First-principles data

| formula | space group | functional | remark | magnetic moment per formula unit [μB] |
|---|---|---|---|---|
| GaB2P3O12 | I-4 | r²SCAN | - | 0.00 |
| Au$_2$In | I4/mmm | r²SCAN | - | 0.00 |
| YMgNi$_2$Si$_2$ | P$\bar{3}$m1 | GGA-PBEsol | - | 0.00 |
| Mn$_3$Al$_2$Te$_6$ | P$\bar{3}$1c | r²SCAN | the magnetic order is undecided | 13.00 |
| Ni$_3$Ta$_2$O$_8$ | P$\bar{1}$ | PBE+U | another spin order may be lower | 6.01 |
| CuNi$_2$O$_4$ | Fd$\bar{3}$m | r2SCAN+U | - | 1.00 |
| CsNi$_4$F$_{12}$ | R3 | r2SCAN+U | - | 5.00 |
| BaCu2SiP3 | Ama2 | r²SCAN | - | 0.00 |
| KNaCoF$_5$ | C2/m | r²SCAN | - | 0.00 |
| TcRhSi$_2$ | Fm$\bar{3}$m | r²SCAN | - | 0.00 |
| Ni$_2$Sb$_2$Te$_5$ | Cm | r2SCAN+rVV10 | - | 0.00 |
| Mn$_3$Pd$_7$ | C2/m | HSE | not the ground state | 14.31 |